Computed values

When YSi2 (10-11) (P6/mmm)/NbIr (100) (P4/mmm) is calculated with r²SCAN+rVV10, the work of separation (WoS) is 4.09 J/m², the minimum interfacial distance is 2.34 Å and the ΔΦ (YSi2 relative to NbIr) is -0.39 eV.
When R-3 MgPdF6(01-12) on R-3c Al2O3(01-12) is calculated with r²SCAN+rVV10, the work of separation (WoS) is 1.05 J/m², the minimum interfacial distance is 1.81 Å and the interfacial dipole is 1.99 eV.
We ran r²SCAN+rVV10 on GaAs (110) (F-43m)/Rb2SnCl6 (110) (Fm-3m) and found that its work of separation (WoS) is 0.36 J/m², its minimum interfacial distance is 2.25 Å and its interfacial dipole is 0.03 eV.
When NaCl (110) (Fm-3m)/SrAgP (10-10) (P63/mmc) is calculated with r²SCAN+rVV10, the work of separation (WoS) is 0.32 J/m², the minimum interfacial distance is 2.83 Å and the interfacial dipole is -1.50 eV.
We ran r²SCAN+rVV10 on Cu6Sn5 (001) (C2/c)/InAs (110) (F-43m) (remark: this method failed a lab check: work of separation) and found that its work of separation (WoS) is 1.16 J/m².
We ran r²SCAN+rVV10 on Li2O (111) (Fm-3m)/AlN (11-20) (P63mc) and found that its work of separation (WoS) is 1.48 J/m², its minimum interfacial distance is 1.80 Å and its interfacial dipole is -2.80 eV.
We ran r²SCAN+rVV10 on Pnma YF3(101) on P63/mmc InSe(0001) and found that its work of separation (WoS) is 0.31 J/m², its minimum interfacial distance is 2.86 Å and its interfacial dipole is 0.31 eV.
We ran r²SCAN+rVV10 on Ti5Al2C3 (0001) (R-3m)/TiO2 (112) (I41/amd) (remark: this method failed a lab check: work of separation) and found that its work of separation (WoS) is 3.00 J/m².